Computed values

triclinic Yb(IO3)3·2H2O (No. 2) by r²SCAN+rVV10 → stiffness coefficient c44 19.1 GPa, stiffness coefficient c55 17.7 GPa, stiffness coefficient c66 24.9 GPa, stiffness coefficient c14 2.0 GPa, stiffness coefficient c15 -1.6 GPa, stiffness coefficient c16 4.4 GPa
triclinic C10H8BrN3O2 (No. 2) by r²SCAN+rVV10 → bulk modulus K 13 GPa
Rb2Te2 (Pbam) by r²SCAN+rVV10 → energy above the ground-state hull 0.0 meV/atom, atomisation energy per atom 2.70 eV atom⁻¹, mass per unit volume 4.58 g/cc, formation energy with SOC -1.029 eV atom⁻¹
orthorhombic Ba4RhSbO8 (No. 65), nitrogen-on-oxygen substitution, 8o site at (0.25, 0, 0.26) by HSE06 hybrid DFT → (0/1+) charge transition level above the VBM 0.66 eV, donor ionization energy (0/1+) 1.18 eV, acceptor ionization energy (1-/0) 1.40 eV, (1-/0) charge transition level below the CBM 0.44 eV
monoclinic CrSbF10 (No. 14) by r²SCAN+U+rVV10 → stiffness coefficient c46 3.4 GPa
InGa5P5Sb (P3m1), +2.4% biaxial strain in the (0001) plane by HSE06 hybrid DFT → average volume per atom 23.5 A^3/atom
monoclinic C10H10O2S2 (No. 15) by r²SCAN+rVV10 → shear modulus 5.8 GPa, E 15.3 GPa, Poisson's ratio ν 0.31, mass per unit volume 1.55 g/cc, bulk modulus 11.7 GPa, universal anisotropic index 5.6
rhombohedral Hf2Co3Zn (No. 166) by r2SCAN meta-GGA → free-carrier plasma frequency 3.61 eV, RMS Fermi velocity 3.03 ×10⁵ m/s, product of electrical resistivity ρ and carrier mean free path λ 13.2 ×10⁻¹⁶ Ω m², smallest intraband plasma frequency 3.47 eV, maximum plasma frequency 3.86 eV, electrical resistivity times electron mean free path (ρ·λ) for transport along the best axis 11.7 ×10⁻¹⁶ Ω m²
trigonal MgScInI6 (No. 149) by r²SCAN+rVV10 → electric field gradient V_zz at I -20.9 ×10²¹ V/m², asymmetry parameter η of the I EFG tensor 0.37, I NQCC (absolute value) 348 MHz, highest pure quadrupole resonance frequency of iodine 102 MHz
orthorhombic TaNb3Ni2 (No. 38), under biaxial strain of -2.4% in the (100) plane by r²SCAN+SOC → calculated E_gap 0.00 eV
Hf4Ni15Ga (P4/mmm) by r2SCAN meta-GGA → number of electrons in occupied 4p states per Ga atom 2.5, gallium 4p band centre (filled states only, Fermi level at zero) -4.27 eV
orthorhombic AgBi2InS5 (No. 36), lead-on-bismuth substitution, at (0, 0.35, 0.28) on Wyckoff site 4a, growth optimized to form this defect by r²SCAN with HSE06 band edges (remark: further charges may be stable) → midgap formation energy -0.24 eV